Task: estimate the r2SCAN result for Pb3GeS4 in Amm2 (constrained to the Pb3SnS4 lattice).
Answer: lowest q = 0 optical phonon frequency ν_opt (minus sign if imaginary) -128.2 cm⁻¹, mean clamped-ion dielectric constant 11.80 and zero-frequency electronic refractive index (directional average) 3.435

Task: estimate the HSE06 result for V7Cr in I4/mmm (+3% equibiaxial strain in (001)).
Answer: lowest q = 0 optical phonon frequency ν_opt (minus sign if imaginary) 132.2 cm⁻¹

Task: estimate the r2SCAN result for PbB2SiO6 in R-3.
Answer: lowest q = 0 optical phonon frequency ν_opt (minus sign if imaginary) 94.88 cm⁻¹, mean clamped-ion dielectric constant 3.657, zero-frequency electronic refractive index (directional average) 1.912 and birefringence (ne − no) -0.042

Task: estimate the r2SCAN+D3(BJ) result for ZrSe5 in Cmcm (remark: doubtful).
Answer: lowest q = 0 optical phonon frequency ν_opt (minus sign if imaginary) -49.01 cm⁻¹

Q: What does GAM give for MgZn8 in I4/mmm?
A: The lowest q = 0 optical phonon frequency ν_opt (minus sign if imaginary) is 103.7 cm⁻¹.

Task: estimate the MACE-MPA-0 (machine-learned potential) result for CoPtGeSi3 in R3m.
Answer: lowest q = 0 optical phonon frequency ν_opt (minus sign if imaginary) 78.50 cm⁻¹

Q: What does PBEsol give for Ti4AlC2Se in P-6m2?
A: The lowest q = 0 optical phonon frequency ν_opt (minus sign if imaginary) is 121.5 cm⁻¹, the basal-plane ρe-ph at room temperature is 13.31 μΩ·cm, the phonon resistivity ρph parallel to c at room temperature is 34.23 μΩ·cm, the electron-phonon coupling constant λ is 0.128 and the electronic mean free path ℓ at room temperature is 16.20 nm.

Q: What does PBEsol give for Co3PtGeSi3 in R3 (on the lattice of Co3NiGeSi3)?
A: The lowest q = 0 optical phonon frequency ν_opt (minus sign if imaginary) is 145.0 cm⁻¹.

Task: estimate the r2SCAN result for TiMnSn2O8 in Immm.
Answer: lowest q = 0 optical phonon frequency ν_opt (minus sign if imaginary) 100.5 cm⁻¹

Task: estimate the HSE06 result for InGa3As3Sb in Pm (constrained to the InGa3P3Sb lattice).
Answer: lowest q = 0 optical phonon frequency ν_opt (minus sign if imaginary) 33.07 cm⁻¹

Task: estimate the SevenNet-0+D3(BJ) (machine-learned potential) result for RbCaCO3F in P-6m2.
Answer: lowest q = 0 optical phonon frequency ν_opt (minus sign if imaginary) -33.26 cm⁻¹

Task: estimate the r2SCAN result for Mg3S2Se in Immm.
Answer: lowest q = 0 optical phonon frequency ν_opt (minus sign if imaginary) 125.9 cm⁻¹, direction-averaged lattice contribution to the thermal conductivity at room temperature 6.458 W/(m·K) and average lattice thermal conductivity of the isotopically pure crystal at room temperature 6.605 W/(m·K)

Task: estimate the HSE06+D3 result for BeSe in P4/nmm (uniaxial strain ε = +1% along [100]).
Answer: lowest q = 0 optical phonon frequency ν_opt (minus sign if imaginary) 135.7 cm⁻¹

Q: What does PBEsol give for ordered Zr1.5Hf0.5Cu in P4/mmm?
A: The lowest q = 0 optical phonon frequency ν_opt (minus sign if imaginary) is 69.66 cm⁻¹.

Q: What does PBEsol give for TiPtHg in P4/nmm?
A: The lowest q = 0 optical phonon frequency ν_opt (minus sign if imaginary) is 48.87 cm⁻¹.

Task: estimate the PBEsol result for Ga2AlN3 in I-4m2 (uniaxial strain ε = +1.6% along [110]).
Answer: lowest q = 0 optical phonon frequency ν_opt (minus sign if imaginary) 173.4 cm⁻¹, direction-averaged lattice contribution to the thermal conductivity at room temperature 110.2 W/(m·K), in-plane (⊥ c) lattice thermal conductivity at room temperature 127.1 W/(m·K) and average lattice thermal conductivity of the isotopically pure crystal at room temperature 119.9 W/(m·K)